formula; symmetry; system; theory; isomer shift against Ru metal (Ru) [mm/s]; quadrupole coupling (Ru) [mm/s]; field gradient Vzz (Ru) [×10²¹ V/m²]; field gradient's asymmetry (Ru)
MnRuSi₂; P4/mmm; 99Ru nuclear gamma resonance (NGR) spectrum; r2SCAN meta-GGA; -0.40; 0.04; 0.54; 0.00
YRu4P2; P42/mnm; 99Ru Mössbauer spectrum; r2SCAN meta-GGA; -0.27; -0.30; -3.94; 0.29
F₆K₂NaRu; P2₁/c; 99Ru nuclear gamma resonance (NGR) spectrum; r2SCAN meta-GGA; -0.75; -1.82; -23.5; 0.01
Cr₃Nb₂Ru; P6₃/mmc; 99Ru nuclear gamma resonance (NGR) spectrum; r2SCAN meta-GGA; 0.28; -0.24; -3.09; 0.80